Computed values

Ge2MoF8 [P-1] / r2SCAN+U+rVV10 / mean spins with what they induce (Mo) 2 μB
ScGa2 [Imma] / DFT-r2SCAN / root mean square Fermi speed 0.49 ×10⁶ m/s / coupling weighted logarithmic mean phonon energy 17 meV / coupling weighted root mean square phonon energy 20 meV / lambda times mean square phonon energy 170 meV² / phonon energy below which half of lambda lies 18 meV / highest phonon energy 32 meV
Ca7PoBr12 [R-3] / r2SCAN+rVV10 / energy above hull 34 meV/atom / cohesive energy 3.98 eV/atom / density 3.51 g/cm³ / formation energy with spin-orbit coupling -2.182 eV/atom
Cu2ZnGeTe4 (001) [I-42m], terminated by half a layer of Cu over 2 Te / r2SCAN+rVV10 / outer atoms move out from slab middle (Cu) -1.19 Å
LaCu3Fe4O12 [Im-3] / DFT-HSE06 / computed least direct gap 2.13 eV
LaIrGe2 [Immm] / DFT-r2SCAN / volume 20.5 Å³/atom
CaCuBi [P63/mmc] / r2SCAN+rVV10 / shear modulus 34.1 GPa / Young's modulus 84.2 GPa / Poisson ratio 0.23 / density 7.10 g/cm³ / hydrostatic bulk modulus 47.8 GPa / universal anisotropy index 0.56
SbI [C2/m] / r2SCAN+rVV10 / density 5.40 g/cm³ / energy above competing phases 29 meV/atom / cohesive energy 2.34 eV/atom
NbFeB [P-62m] / DFT-r2SCAN / density 7.94 g/cm³ / energy above competing phases 62 meV/atom / cohesive energy 6.27 eV/atom / states at Fermi level 0.40 per eV per atom
BiMgF5 [C2/c] / DFT-r2SCAN (remark: without LO-TO splitting) / highest zone-center phonon frequency 552 cm-1
Sc4Co2Sn5 [P2/m] / DFT-r2SCAN / resistivity times mean free path along worst axis 39.9 ×10⁻¹⁶ Ω m²
C6H7N3OS [P-1] / r2SCAN+rVV10 / bulk modulus 19 GPa